[SCAN+rVV10] Pb8S3Se4Te (space group P4/mmm): unit cell volume = 456.6 Å³, number of formula units Z = 1, volume per atom = 28.53 Å³
[SG4] Mg2Zr2Cd intermetallic (space group I4/mmm): unit cell volume = 213.7 Å³, number of formula units Z = 2
[vdW-DF-C09] lithium palladium hydride Li2PdH2 (space group I4/mmm): unit cell volume = 96.90 Å³, number of atoms in the cell = 10
[PET-OMat-S (machine-learned potential)] Ta3WMo8 intermetallic (space group Immm): unit cell volume = 392.3 Å³, number of formula units Z = 2